Calculated properties

## ScFe<sub>2</sub>GaC [Cmcm]
r2SCAN results
Drude plasma energy ħΩ_p: 2.58 eV
Fermi velocity v<sub>F</sub> (rms): 2.67 ×10⁵ m/s
ρλ: 22.2 ×10⁻¹⁶ Ω m²
min. plasma freq.: 1.72 eV
Drude plasma energy (maximum over directions): 2.93 eV
electrical resistivity times electron mean free path (ρ·λ) for transport along the best axis: 17.4 ×10⁻¹⁶ Ω m²

## RbUO<sub>2</sub>(NO<sub>3</sub>)<sub>3</sub> [R-3c]
HSE06 results
calculated VBM–CBM gap: 4.93 eV

## Mg(ClO<sub>3</sub>)<sub>2</sub>·2H<sub>2</sub>O [P2<sub>1</sub>/c], p-type carriers
HSE06+SOC results
Seebeck coefficient at 600 K and a carrier concentration of 1e+18 cm⁻³: 796 μV K⁻¹
Seebeck coefficient at 600 K and a carrier concentration of 1e+19 cm⁻³: 597 μV K⁻¹
Seebeck coefficient at 600 K and a carrier concentration of 1e+20 cm⁻³: 401 μV K⁻¹
Seebeck coefficient at 600 K and a carrier concentration of 1e+21 cm⁻³: 214 μV K⁻¹

## GeSb [C2/m], temp. 600 K
r2SCAN+rVV10 results
phononic part of the thermal conductivity for heat flow along the crystallographic a axis: 1.7 W m-1 K-1
κ<sub>lat</sub> (b axis): 5.9 W m-1 K-1
lattice thermal conductivity along the c axis: 2.1 W m-1 K-1

## NiZrO3 [R-3], +1.5% biaxial strain in the (10-10) plane
PBEsol results
remark: without LO-TO splitting
maximum zone-center phonon frequency (no LO-TO splitting): 631 cm^-1

## BeAlON [R3m], temperature: 300, grain: 20
Boltzmann equation in PET-MAD, on a structure that the potential relaxed and DFT didn't results
average lattice thermal conductivity at 300 K for a grain size of 20 nm (BTE, machine-learning potential): 6.55 W m-1 K-1

## Mn<sub>13</sub>(As<sub>3</sub>O<sub>6</sub>)<sub>4</sub>(OH)<sub>14</sub> [P-1]
r2SCAN+U+rVV10 results
G: 12 GPa
Young's modulus: 31 GPa

## CaPtZn<sub>2</sub> [Cmcm]
r2SCAN results
single-crystal elastic constant C44: 22.9 GPa
single-crystal elastic constant C55: 29.8 GPa
single-crystal elastic constant C66: 25.2 GPa

## Ta<sub>2</sub>WSi<sub>2</sub> [P4/mbm]
r2SCAN results
G: 137 GPa
Young's modulus: 346 GPa
Poisson's ratio: 0.26
crystal density: 13.2 g/cm³
inverse volume compressibility: 239 GPa
universal elastic anisotropy index: 0.28

## BaLaAuSe<sub>3</sub> [Cmcm]
r2SCAN+rVV10 results
phonon free energy at 50 K: 18 meV per atom
phonon free energy at 100 K: 10 meV per atom
phonon free energy at 200 K: -20 meV per atom
phonon free energy at 298 K: -62 meV per atom
phonon free energy at 600 K: -235 meV per atom
phonon free energy at 1000 K: -524 meV per atom

## NaCl-type AmN
r2SCAN results
average Bader volume of Am: 18.0 Å³
average Bader volume of N: 13.3 Å³

## FeNi2InN [P4/mmm]
r2SCAN results
average Bader volume of Fe: 10.7 Å³
average Bader volume of Ni: 11.1 Å³
average Bader volume of In: 16.3 Å³
average Bader volume of N: 8.4 Å³

## SrCoNi [Imma]
r2SCAN results
unscreened Drude plasma frequency ħω_p: 3.27 eV
lowest bare plasma energy over all polarisations: 3.09 eV
lowest plasmon frequency: 9.34 eV
Q<sub>LSP</sub> (−ε′/ε″) at 633 nm: 0.21
solar absorptance α<sub>s</sub> (opaque): 43 %
VLT (10 nm film): 27 %

## tetragonal TiAlN<sub>2</sub>(001) [rock salt (100)]/tetragonal AlInP<sub>2</sub>(100) [zincblende (110)] junction
r2SCAN+rVV10 results
closest atomic contact across the interface: 2.60 Å
dipole-induced potential shift at the interface: -2.78 eV

## YFeSi<sub>3</sub> [I4mm]
r2SCAN results
imaginary dielectric function ε<sub>2</sub> (interband only) at 3 eV: 15
imaginary dielectric function ε<sub>2</sub> (interband only) at 5 eV: 12

## Ta<sub>2</sub>Ru<sub>3</sub>Zn [P4/mmm], recoil-free γ-ray resonance absorption by ruthenium-99
r2SCAN results
⟨δ⟩ relative to Ru metal: -0.18 mm/s

## CeBiBr<sub>6</sub> [C2/m]
r2SCAN+rVV10 results
electron effective mass along an axis tilted 7 degrees from [10−1]: 3.7 m_0
electron effective mass along an axis tilted 7 degrees from [101]: 33 m_0

## Na<sub>3</sub>NbS<sub>4</sub> [P-42<sub>1</sub>c]
r2SCAN+rVV10 results
total magnetic moment per atom: 0.00 Bohr magnetons per atom

## HfTe<sub>5</sub> [Cmcm]
SCAN+rVV10 results
formation energy from the elements: -0.47 eV per atom

## hafnium ditelluride–single-layer platinum ditelluride interface
r2SCAN+rVV10 results
unrelaxed work of adhesion: 0.256 J m⁻²
interfacial separation d<sub>int</sub>: 3.64 Å
work function Φ of the contact: 4.84 eV
vacuum level with the sheet relative to that without it: -0.0760 eV

## Mn<sub>2</sub>CoGa [Imm2], temp. 300 K
r2SCAN results
size of cubic forces relative to harmonic forces in per cent for classical thermal motion: 14
100 × τ<sub>4ph</sub>⁻¹/τ<sub>total</sub>⁻¹ for heat-carrying modes: 9
coherence contribution to lattice thermal conductivity in percent: 1

## TiV<sub>2</sub>Re<sub>3</sub> [P4/mmm]
r2SCAN results
ratio of absorption cross-section to particle volume for a small sphere suspended in water at wavelengths of 400 to 700 nm: 9.7 μm²/μm³
ratio of absorption cross-section to particle volume for a small sphere suspended in water at wavelengths of 700 to 1350 nm: 3.9 μm²/μm³

## Ta2Mn3Ge [R-3m], spins 120° order
PBEsol results
electronic density of states near the Fermi level (within about 0.2 eV): 1.406 states/eV per atom
highest spin moment of any atom: 0.893 μ_B
energy relative to the ferromagnetically initialized state: 60.53 meV per Mn atom

## TaNi6Cd [P4/mmm], -2% biaxial strain in the (001) plane
SevenNet-l3i5 (machine-learned potential) results
volume: 12.4 A^3/atom